Simulation summary

formula & space group & functional & volume of the unit cell (hexagonal axes, 12 atoms) [Å³] \\
\hline
LaNaSe$_{2}$ & #166 & r2SCAN meta-GGA & 343.1 \\